{"formula": "Sc24Ru12Cd5Zn7", "sg": "P4mm", "xc": "r2SCAN+rVV10", "total magnetic moment [μB per formula unit]": 0.00}